Calculated properties

We ran r²SCAN on CaO [P63/mmc, no. 194] (for T = 600 K) and found that its heat-carrier mean free path (median) is 6.3 nm, its median velocity of the phonons responsible for heat conduction is 4.2 km s⁻¹ and its median lifetime of heat-carrying phonons is 1.5 ps. We ran r²SCAN+rVV10 on Cu2CrS4 [I-42m, no. 121] (for T = 300 K) and found that its heat-carrier mean free path (median) is 40 nm, its median velocity of the phonons responsible for heat conduction is 2.7 km s⁻¹ and its median lifetime of heat-carrying phonons is 14 ps. When Al(IO3)3 [P63, no. 173] (for T = 300 K) is calculated with r²SCAN, the heat-carrier mean free path (median) is 29 nm, the median velocity of the phonons responsible for heat conduction is 2.2 km s⁻¹ and the median lifetime of heat-carrying phonons is 12 ps. When BaBiO(BO3) [Pnma, no. 62] (for T = 600 K) is calculated with r²SCAN, the heat-carrier mean free path (median) is 11 nm, the median velocity of the phonons responsible for heat conduction is 1.9 km s⁻¹ and the median lifetime of heat-carrying phonons is 4.9 ps. We ran r²SCAN+rVV10 on NiBSe3 [C2/m] (at 600 K) and found that its heat-carrier mean free path (median) is 94 nm, its median velocity of the phonons responsible for heat conduction is 3.1 km s⁻¹ and its median lifetime of heat-carrying phonons is 25 ps. When CaBiO3 [R3, no. 146] (for T = 300 K) is calculated with r²SCAN, the heat-carrier mean free path (median) is 57 nm, the median velocity of the phonons responsible for heat conduction is 2.4 km s⁻¹ and the median lifetime of heat-carrying phonons is 19 ps. When KBiW2O8 [C2/c, no. 15] (for T = 600 K) is calculated with r²SCAN, the heat-carrier mean free path (median) is 0.84 nm, the median velocity of the phonons responsible for heat conduction is 1.8 km s⁻¹ and the median lifetime of heat-carrying phonons is 0.76 ps. When TlSbP2S6 [P21, no. 4] (for T = 300 K) is calculated with r²SCAN+rVV10, the heat-carrier mean free path (median) is 30 nm, the median velocity of the phonons responsible for heat conduction is 1.6 km s⁻¹ and the median lifetime of heat-carrying phonons is 18 ps. When Zn2PtO4 [Imma] (at 600 K) is calculated with r²SCAN, the heat-carrier mean free path (median) is 60 nm, the median velocity of the phonons responsible for heat conduction is 2.8 km s⁻¹ and the median lifetime of heat-carrying phonons is 19 ps. When Zn2Fe3RhO8 [R-3m] (at 300 K) is calculated with r²SCAN+U, the heat-carrier mean free path (median) is 180 nm, the median velocity of the phonons responsible for heat conduction is 3.3 km s⁻¹ and the median lifetime of heat-carrying phonons is 40 ps. When GaAl7N8 [Cm, no. 8] (for T = 300 K) is calculated with r²SCAN, the heat-carrier mean free path (median) is 650 nm, the median velocity of the phonons responsible for heat conduction is 5.6 km s⁻¹ and the median lifetime of heat-carrying phonons is 100 ps. When ScGaO3 [P63cm, no. 185] (for T = 300 K) is calculated with r²SCAN, the heat-carrier mean free path (median) is 58 nm, the median velocity of the phonons responsible for heat conduction is 4.1 km s⁻¹ and the median lifetime of heat-carrying phonons is 14 ps. We ran r²SCAN+rVV10 on BaHI [P4/nmm, no. 129] (for T = 300 K) and found that its heat-carrier mean free path (median) is 12 nm, its median velocity of the phonons responsible for heat conduction is 1.5 km s⁻¹ and its median lifetime of heat-carrying phonons is 9.1 ps. We ran r²SCAN+rVV10 on SbBO3 [P21/c, no. 14] (for T = 600 K) and found that its heat-carrier mean free path (median) is 3.3 nm, its median velocity of the phonons responsible for heat conduction is 2.3 km s⁻¹ and its median lifetime of heat-carrying phonons is 1.7 ps. We ran r²SCAN on delta-Ho2Si2O7 [Pnma, no. 62] (for T = 600 K) and found that its heat-carrier mean free path (median) is 32 nm, its median velocity of the phonons responsible for heat conduction is 2.9 km s⁻¹ and its median lifetime of heat-carrying phonons is 8.9 ps. When Sm2NiMnO6 [P21/c, no. 14] (for T = 300 K) is calculated with r²SCAN+U, the heat-carrier mean free path (median) is 74 nm, the median velocity of the phonons responsible for heat conduction is 3.2 km s⁻¹ and the median lifetime of heat-carrying phonons is 19 ps. We ran r²SCAN on Sr6HoSc(BO3)6 [R-3, no. 148] (for T = 600 K) and found that its heat-carrier mean free path (median) is 7.2 nm, its median velocity of the phonons responsible for heat conduction is 2.8 km s⁻¹ and its median lifetime of heat-carrying phonons is 1.8 ps. When Ca3Mo2O7 [Cc, no. 9] (for T = 600 K) is calculated with r²SCAN+U, the heat-carrier mean free path (median) is 18 nm, the median velocity of the phonons responsible for heat conduction is 3.4 km s⁻¹ and the median lifetime of heat-carrying phonons is 4.8 ps. When NbBO4 [I41/amd] (at 300 K) is calculated with r²SCAN, the heat-carrier mean free path (median) is 110 nm, the median velocity of the phonons responsible for heat conduction is 5.0 km s⁻¹ and the median lifetime of heat-carrying phonons is 20 ps. We ran r²SCAN+rVV10 on CeBiOS2 [P4/nmm] (at 300 K) and found that its heat-carrier mean free path (median) is 4.1 nm, its median velocity of the phonons responsible for heat conduction is 2.4 km s⁻¹ and its median lifetime of heat-carrying phonons is 1.7 ps. When MgCd2S3 [Cmc21] (at 300 K) is calculated with r²SCAN, the heat-carrier mean free path (median) is 180 nm, the median velocity of the phonons responsible for heat conduction is 2.0 km s⁻¹ and the median lifetime of heat-carrying phonons is 84 ps. When RbSmS2 [R-3m, no. 166] (for T = 600 K) is calculated with r²SCAN+rVV10, the heat-carrier mean free path (median) is 12 nm, the median velocity of the phonons responsible for heat conduction is 2.1 km s⁻¹ and the median lifetime of heat-carrying phonons is 5.5 ps. We ran r²SCAN+U on Sr2NiMoO6 [I4/m, no. 87] (for T = 600 K) and found that its heat-carrier mean free path (median) is 1.1 nm, its median velocity of the phonons responsible for heat conduction is 2.4 km s⁻¹ and its median lifetime of heat-carrying phonons is 0.56 ps. We ran r²SCAN on ScAlIrO6 [P-31c, no. 163] (for T = 300 K) and found that its heat-carrier mean free path (median) is 59 nm, its median velocity of the phonons responsible for heat conduction is 3.3 km s⁻¹ and its median lifetime of heat-carrying phonons is 15 ps.